Simulation summary

r2SCAN+U predicts that LiFe2F6 (P42nm) has a cell volume of 202.1 Å³ and a number of atoms in the cell of 18.
PBEsol predicts that TaCo5Al4 (P4/mmm) has a volume of the conventional unit cell (Z = 1) of 117.2 Å³ and a volume per atom of 11.72 Å³.
r2SCAN gives RaTc2P2 (I4/mmm) a volume of the conventional unit cell of 211.8 Å³ and a number of atoms in the cell of 10.
PBE predicts that perovskite potassium metatantalate has a volume of the unit cell of 65.07 Å³ and a number of formula units Z of 1.
PBEsol predicts that CaPtSe6 (P-1) has a cell volume of 217.4 Å³, a number of formula units Z of 1 and a volume per atom of 27.18 Å³.
BLYP gives IrPtNi2Si4 (Pm) a volume of the unit cell of 116.9 Å³ and a number of atoms in the cell of 8.
PET-OMat-S (machine-learned potential) predicts that Ta2NbMo3 (P4/mmm) has a unit-cell volume (6 atoms) of 101.2 Å³.
r2SCAN+rVV10 predicts that Sr2SF2 (I4/mmm) has a cell volume of 191.6 Å³ and a number of formula units Z of 2.